First-principles data

r2SCAN+rVV10 predicts that EuIBr (space group Pnma, No. 62) has an entropy of lattice vibrations at 50 K of 30.3 J/(mol K), an entropy of lattice vibrations at 100 K of 69.9 J/(mol K), an entropy of lattice vibrations at 200 K of 118.2 J/(mol K), an entropy of lattice vibrations at 298 K of 147.3 J/(mol K), an entropy of lattice vibrations at 600 K of 199.2 J/(mol K) and an entropy of lattice vibrations at 1000 K of 237.3 J/(mol K).
r²SCAN predicts that Sc4V2Zn3C3 (space group C2/c) has an energy above the convex hull of 92 meV atom⁻¹, a cohesive energy per atom of 4.89 eV/atom, an electronic DOS g(EF) of 0.48 per eV per atom, an unenhanced Sommerfeld coefficient γ of 13.4 mJ/(mol K²) and a mass density of 4.81 g/cm3.
r²SCAN gives TmB2C2 (space group P4/mbm, No. 127) an energy above the convex hull of 0.0 meV atom⁻¹, an electronic DOS g(EF) of 0.16 per eV per atom, an unenhanced Sommerfeld coefficient γ of 1.90 mJ/(mol K²) and a mass density of 7.28 g/cm3.
r²SCAN gives Sc4CPSe2 (space group P2/m) an energy above the convex hull of 34 meV atom⁻¹, a cohesive energy per atom of 5.61 eV/atom, an electronic DOS g(EF) of 0.27 per eV per atom, an unenhanced Sommerfeld coefficient γ of 5.04 mJ/(mol K²) and a mass density of 4.39 g/cm3.
r2SCAN+rVV10 gives Y8BiAs3Te4 (space group R-3m, No. 166) an energy above the convex hull of 27 meV atom⁻¹, a cohesive energy per atom of 5.19 eV/atom, an electronic DOS g(EF) of 0.37 per eV per atom, an unenhanced Sommerfeld coefficient γ of 13.9 mJ/(mol K²), a mass density of 6.23 g/cm3 and a formation energy with SOC of -1.650 eV/atom.
PBEsol+DMFT predicts that Ni2Al3 (space group I4/mmm) has an electronic specific-heat coefficient γ of 3.140 mJ/(mol K²).
r²SCAN gives Ag3Sn (space group Pmm2, No. 25) an energy above the convex hull of 67 meV atom⁻¹, a cohesive energy per atom of 2.90 eV/atom, an electronic DOS g(EF) of 0.30 per eV per atom, an unenhanced Sommerfeld coefficient γ of 2.80 mJ/(mol K²), a mass density of 9.64 g/cm3 and a formation energy with SOC of 0.069 eV/atom. When Ag3Sn (Cu3Ti type (oP8), Pmmn) is measured, the density is 9.93 g/cm³. When Ag3Sn (ε, Pmmn) is measured, the formation enthalpy is -16.7 kJ/mol (298 K, nominal composition Ag0.744Sn0.256, tin solution calorimetry).
PBEsol+DMFT predicts that LaPrFe2Ge6 (space group Pmn2_1, No. 31) (2/2 superlattice) has an electronic specific-heat coefficient γ of 12.99 mJ/(mol K²).
r²SCAN gives GeSiON2 (space group P2_1, No. 4) an entropy of lattice vibrations at 50 K of 2.5 J/(mol K), an entropy of lattice vibrations at 100 K of 12.5 J/(mol K), an entropy of lattice vibrations at 200 K of 39.5 J/(mol K), an entropy of lattice vibrations at 298 K of 65.0 J/(mol K), an entropy of lattice vibrations at 600 K of 129.5 J/(mol K) and an entropy of lattice vibrations at 1000 K of 186.5 J/(mol K).
PBEsol+DMFT predicts that IrPdO2 (space group R-3m, No. 166) (remark: doubtful: differences from other cells or methods may come from unequal k-meshes, smearings or other settings) has an electronic specific-heat coefficient γ of 12.224 mJ/(mol K²).
PBEsol+DMFT predicts that Ti2MoTe6 (space group C2/m) has an electronic specific-heat coefficient γ of 24.921 mJ/(mol K²).
PBEsol+DMFT gives ScZrRuCu (space group Imm2, No. 44) an electronic specific-heat coefficient γ of 6.232 mJ/(mol K²).
r²SCAN gives BaAgZn3 (space group Fmm2, No. 42) an energy above the convex hull of 72 meV atom⁻¹, a cohesive energy per atom of 2.05 eV/atom, an electronic DOS g(EF) of 0.51 per eV per atom, an unenhanced Sommerfeld coefficient γ of 5.95 mJ/(mol K²) and a mass density of 6.50 g/cm3.
PBEsol+DMFT predicts that RbCo2Se2 (space group I4/mmm, No. 139) (fixed CsCo2Se2 cell) has an electronic specific-heat coefficient γ of 36.030 mJ/(mol K²).
r²SCAN gives SrLaAgZn (space group F-43m, No. 216) an energy above the convex hull of 72 meV atom⁻¹, a cohesive energy per atom of 2.75 eV/atom, an electronic DOS g(EF) of 0.74 per eV per atom, an unenhanced Sommerfeld coefficient γ of 6.92 mJ/(mol K²) and a mass density of 5.94 g/cm3.
PBEsol+DMFT gives NiCo5Ge3 (space group P6_3/mcm, No. 193) (6 GPa) an electronic specific-heat coefficient γ of 43.137 mJ/(mol K²).
r²SCAN predicts that Ca6Mg2Ir (space group Fm-3m, No. 225) has an energy above the convex hull of 79 meV atom⁻¹, a cohesive energy per atom of 2.68 eV/atom, an electronic DOS g(EF) of 0.62 per eV per atom, an unenhanced Sommerfeld coefficient γ of 13.14 mJ/(mol K²), a mass density of 2.52 g/cm3 and a formation energy with SOC of -0.107 eV/atom.
r²SCAN gives Ca2AgGa6Sn (space group P-4m2, No. 115) an energy above the convex hull of 28 meV atom⁻¹, a cohesive energy per atom of 3.11 eV/atom, an electronic DOS g(EF) of 0.21 per eV per atom, an unenhanced Sommerfeld coefficient γ of 5.0 mJ/(mol K²), a mass density of 5.79 g/cm3 and a formation energy with SOC of -0.376 eV/atom.
r²SCAN gives Ti4PTe5 (space group C2/m, No. 12) an energy above the convex hull of 50 meV atom⁻¹, a cohesive energy per atom of 4.24 eV/atom, an electronic DOS g(EF) of 0.44 per eV per atom, an unenhanced Sommerfeld coefficient γ of 10.3 mJ/(mol K²), a mass density of 6.02 g/cm3 and a formation energy with SOC of -0.893 eV/atom.
r²SCAN gives Ti2IrPd (space group P4/mmm, No. 123) an energy above the convex hull of 56 meV atom⁻¹, a cohesive energy per atom of 5.87 eV/atom, an electronic DOS g(EF) of 0.86 per eV per atom, an unenhanced Sommerfeld coefficient γ of 8.08 mJ/(mol K²), a mass density of 10.85 g/cm3 and a formation energy with SOC of -0.715 eV/atom.
r2SCAN+U predicts that Sr2MnTaO6 (space group P2_1/c, No. 14) has a Cv(50 K) of 39 J/(mol K), a Cv(100 K) of 96 J/(mol K), a Cv(200 K) of 167 J/(mol K), a Cv(298 K) of 200 J/(mol K), a Cv(600 K) of 234 J/(mol K) and a Cv(1000 K) of 244 J/(mol K).
r²SCAN predicts that Pt6Cu5Sn (space group Cmmm, No. 65) has an energy above the convex hull of 0.0 meV atom⁻¹, a cohesive energy per atom of 5.00 eV/atom, an electronic DOS g(EF) of 0.42 per eV per atom, an unenhanced Sommerfeld coefficient γ of 11.9 mJ/(mol K²), a mass density of 15.77 g/cm3 and a formation energy with SOC of -0.240 eV/atom.
PBEsol+DMFT predicts that HfRuFeGa(110) (space group F-43m, No. 216) (4.3-Å-thick slab) has an electronic specific-heat coefficient γ of 31.764 mJ/(mol K²).
r²SCAN predicts that Ni3GeSe5 (space group P2/m, No. 10) has an energy above the convex hull of 64 meV atom⁻¹, a cohesive energy per atom of 3.67 eV/atom, an electronic DOS g(EF) of 0.27 per eV per atom, an unenhanced Sommerfeld coefficient γ of 5.85 mJ/(mol K²) and a mass density of 6.66 g/cm3.
r²SCAN predicts that Zr3Co2Si7 (space group P2/m) has an energy above the convex hull of 93 meV atom⁻¹, a cohesive energy per atom of 5.53 eV/atom, an electronic DOS g(EF) of 0.34 per eV per atom, an unenhanced Sommerfeld coefficient γ of 9.7 mJ/(mol K²) and a mass density of 5.50 g/cm3.
r²SCAN gives ZrAl8C7 (space group R-3m, No. 166) an entropy of lattice vibrations at 50 K of 5 J/(mol K), an entropy of lattice vibrations at 100 K of 32 J/(mol K), an entropy of lattice vibrations at 200 K of 120 J/(mol K), an entropy of lattice vibrations at 298 K of 213 J/(mol K), an entropy of lattice vibrations at 600 K of 435 J/(mol K) and an entropy of lattice vibrations at 1000 K of 624 J/(mol K).
PBEsol+DMFT predicts that vanadium disilicide (VSi2) (space group Fm-3m, No. 225) has an electronic specific-heat coefficient γ of 12.684 mJ/(mol K²). Measurements on VSi2 (P6222) find a Sommerfeld coefficient of 6.06 mJ/(mol K²) (low-temperature specific heat).
r²SCAN predicts that Hf3Zr2In3 (space group Pmmm) has an energy above the convex hull of 28 meV atom⁻¹, a cohesive energy per atom of 4.99 eV/atom, an electronic DOS g(EF) of 0.81 per eV per atom, an unenhanced Sommerfeld coefficient γ of 15.36 mJ/(mol K²), a mass density of 10.1 g/cm3 and a formation energy with SOC of -0.285 eV/atom.
r²SCAN predicts that Tb4Ni11In20 (space group C2/m, No. 12) has an energy above the convex hull of 11 meV atom⁻¹, an electronic DOS g(EF) of 0.38 per eV per atom, an unenhanced Sommerfeld coefficient γ of 31.2 mJ/(mol K²) and a mass density of 9.02 g/cm3.
PBEsol+DMFT predicts that CoNi5 (space group P-62m) (-2% biaxial strain in the (0001) plane) has an electronic specific-heat coefficient γ of 131.04 mJ/(mol K²).
r²SCAN predicts that Ti4Ir3Zn (space group Fmmm, No. 69) has an energy above the convex hull of 37 meV atom⁻¹, a cohesive energy per atom of 5.96 eV/atom, an electronic DOS g(EF) of 0.81 per eV per atom, an unenhanced Sommerfeld coefficient γ of 15.36 mJ/(mol K²), a mass density of 11.61 g/cm3 and a formation energy with SOC of -0.759 eV/atom.
r²SCAN gives Y3Pt7Cu2 (space group R-3m, No. 166) an energy above the convex hull of 31 meV atom⁻¹, a cohesive energy per atom of 5.93 eV/atom, an electronic DOS g(EF) of 0.61 per eV per atom, an unenhanced Sommerfeld coefficient γ of 17.2 mJ/(mol K²), a mass density of 13.77 g/cm3 and a formation energy with SOC of -0.919 eV/atom.